First-principles data

r2SCAN run on Sc2Rh3Si (P63/mmc) finished: EFG Vzz (Si) = -2.91 ×10²¹ V/m², η of the EFG at Si = 0.00
r2SCAN+rVV10 run on CsCd2Zn2As3 (P4mm) finished: EFG Vzz (Cs) = -1.81 ×10²¹ V/m², η of the EFG at Cs = 0.00, Cs quadrupolar coupling constant CQ (absolute value) = 0.150 MHz, position of the highest-frequency peak in the cesium NQR spectrum = 0.032 MHz, EFG Vzz (Cd) = -9.44 ×10²¹ V/m², η of the EFG at Cd = 0.73
r2SCAN run on SrAgGe2 (Pnma) finished: EFG Vzz (Sr) = -1.38 ×10²¹ V/m², η of the EFG at Sr = 0.70, Sr quadrupolar coupling constant CQ (absolute value) = 10.1 MHz, position of the highest-frequency peak in the strontium NQR spectrum = 1.62 MHz, EFG Vzz (Ag) = 3.66 ×10²¹ V/m², η of the EFG at Ag = 0.35
r2SCAN+rVV10 run on BiCdInBr6 (P-31c) finished: EFG Vzz (Bi) = 1.61 ×10²¹ V/m², η of the EFG at Bi = 0.00, Bi quadrupolar coupling constant CQ (absolute value) = 16.4 MHz, position of the highest-frequency peak in the bismuth NQR spectrum = 2.73 MHz, EFG Vzz (Cd) = -0.42 ×10²¹ V/m², η of the EFG at Cd = 0.00
r2SCAN run on Cr6GaAl (Pm-3) finished: EFG Vzz (Cr) = -0.69 ×10²¹ V/m², η of the EFG at Cr = 0.77, Cr quadrupolar coupling constant CQ (absolute value) = 2.49 MHz, position of the highest-frequency peak in the chromium NQR spectrum = 1.36 MHz, EFG Vzz (Ga) = 2.69 ×10²¹ V/m², η of the EFG at Ga = 0.00
r2SCAN run on CoPt3 (Cmmm) finished: EFG Vzz (Co) = 4.27 ×10²¹ V/m², Co quadrupolar coupling constant CQ (absolute value) = 43.4 MHz, position of the highest-frequency peak in the cobalt NQR spectrum = 9.13 MHz
r2SCAN+rVV10 run on Rb2Li2ThTe4 (C2/m) finished: EFG Vzz (Rb) = -1.24 ×10²¹ V/m², η of the EFG at Rb = 0.08, Rb quadrupolar coupling constant CQ (absolute value) = 4.02 MHz, position of the highest-frequency peak in the rubidium NQR spectrum = 2.01 MHz, EFG Vzz (Li) = -0.029 ×10²¹ V/m², η of the EFG at Li = 0.54
r2SCAN run on In7Sn3Bi2 (P2/m) finished: EFG Vzz (Bi) = -25.6 ×10²¹ V/m², η of the EFG at Bi = 0.38, Bi quadrupolar coupling constant CQ (absolute value) = 262 MHz, position of the highest-frequency peak in the bismuth NQR spectrum = 43.1 MHz
r2SCAN+U run on NaMo2(PO4)3 (C2) finished: EFG Vzz (Na) = -0.89 ×10²¹ V/m², η of the EFG at Na = 0.15, Na quadrupolar coupling constant CQ (absolute value) = 2.23 MHz, position of the highest-frequency peak in the sodium NQR spectrum = 1.12 MHz
r2SCAN run on Ca3Zn3Te2O12 garnet finished: EFG Vzz (Ca) = 1.43 ×10²¹ V/m², η of the EFG at Ca = 0.41, Ca quadrupolar coupling constant CQ (absolute value) = 1.41 MHz, position of the highest-frequency peak in the calcium NQR spectrum = 0.297 MHz, EFG Vzz (Zn) = -1.88 ×10²¹ V/m², η of the EFG at Zn = 0.00
r2SCAN+rVV10 run on AuRhBr4 (C2/c) finished: EFG Vzz (Rh) = 2.24 ×10²¹ V/m², η of the EFG at Rh = 0.11
r2SCAN run on AgIn6Sn (P-1) finished: EFG Vzz (Ag) = -2.79 ×10²¹ V/m², η of the EFG at Ag = 0.71, EFG Vzz (Sn) = 12.1 ×10²¹ V/m², η of the EFG at Sn = 0.28
r2SCAN run on MnPd7Sb2Te2 (I4/mmm) finished: EFG Vzz (Sb) = -17.1 ×10²¹ V/m², η of the EFG at Sb = 0.00, Sb quadrupolar coupling constant CQ (absolute value) = 225 MHz, position of the highest-frequency peak in the antimony NQR spectrum = 67.5 MHz, EFG Vzz (Te) = -13.2 ×10²¹ V/m², η of the EFG at Te = 0.00
r2SCAN run on CaRhTeO6 (P-31c) finished: EFG Vzz (Te) = 9.62 ×10²¹ V/m², η of the EFG at Te = 0.18, EFG Vzz (O) = -12.1 ×10²¹ V/m², η of the EFG at O = 0.66, O quadrupolar coupling constant CQ (absolute value) = 7.49 MHz, position of the highest-frequency peak in the oxygen NQR spectrum = 2.10 MHz
r2SCAN+U+rVV10 run on cesium tetraiodoferrate(III) (CsFeI4) (Ccce) finished: EFG Vzz (I) = 32.8 ×10²¹ V/m², η of the EFG at I = 0.22, I quadrupolar coupling constant CQ (absolute value) = 546 MHz, position of the highest-frequency peak in the iodine NQR spectrum = 162 MHz
r2SCAN+rVV10 run on Cd(O2)Cl2 (C2/m) finished: EFG Vzz (O) = 14.3 ×10²¹ V/m², η of the EFG at O = 0.01, O quadrupolar coupling constant CQ (absolute value) = 8.84 MHz, position of the highest-frequency peak in the oxygen NQR spectrum = 2.65 MHz
r2SCAN run on Nb3MoIr4 (Pmmm) finished: EFG Vzz (Mo) = -1.36 ×10²¹ V/m², Mo quadrupolar coupling constant CQ (absolute value) = 0.721 MHz
r2SCAN run on TaNb2Ir (P42/mmc) finished: EFG Vzz (Ta) = 11.2 ×10²¹ V/m², η of the EFG at Ta = 0.00, Ta quadrupolar coupling constant CQ (absolute value) = 857 MHz, position of the highest-frequency peak in the tantalum NQR spectrum = 184 MHz, EFG Vzz (Nb) = 9.25 ×10²¹ V/m², η of the EFG at Nb = 0.27
r2SCAN+rVV10 run on LiTlMg2Cl6 (C2/c) finished: EFG Vzz (Li) = -0.054 ×10²¹ V/m², η of the EFG at Li = 0.63, Li quadrupolar coupling constant CQ (absolute value) = 0.052 MHz, position of the highest-frequency peak in the lithium NQR spectrum = 0.028 MHz, EFG Vzz (Tl) = -8.57 ×10²¹ V/m², η of the EFG at Tl = 0.64
r2SCAN+U run on ferric titanate (Fe2TiO5) (Cmc21) finished: EFG Vzz (Ti) = 2.35 ×10²¹ V/m², η of the EFG at Ti = 0.10, Ti quadrupolar coupling constant CQ (absolute value) = 14.0 MHz, position of the highest-frequency peak in the titanium NQR spectrum = 3.00 MHz
r2SCAN run on Y5Ni2Te (I4/mcm) finished: EFG Vzz (Ni) = -1.97 ×10²¹ V/m², η of the EFG at Ni = 0.53, Ni quadrupolar coupling constant CQ (absolute value) = 7.72 MHz, position of the highest-frequency peak in the nickel NQR spectrum = 4.04 MHz, EFG Vzz (Te) = 3.92 ×10²¹ V/m², η of the EFG at Te = 0.00
r2SCAN run on Y2GaSe (R-3m) finished: EFG Vzz (Se) = -0.32 ×10²¹ V/m², η of the EFG at Se = 0.00
r2SCAN+rVV10 run on Bi2SeSI2 (Pm) finished: EFG Vzz (Se) = -4.75 ×10²¹ V/m², η of the EFG at Se = 0.15, EFG Vzz (S) = -3.55 ×10²¹ V/m², η of the EFG at S = 0.41, S quadrupolar coupling constant CQ (absolute value) = 5.95 MHz, position of the highest-frequency peak in the sulfur NQR spectrum = 3.06 MHz
r2SCAN run on UScTc2 (P4/mmm) finished: EFG Vzz (Sc) = 0.47 ×10²¹ V/m², η of the EFG at Sc = 0.00, Sc quadrupolar coupling constant CQ (absolute value) = 2.52 MHz, position of the highest-frequency peak in the scandium NQR spectrum = 0.540 MHz, EFG Vzz (Tc) = -2.03 ×10²¹ V/m², η of the EFG at Tc = 0.00